Calculated properties

M06-SX gives Ca₃OTe₂ in P-3m1 a volume of the unit cell (6 atoms) of 153.6 Å³.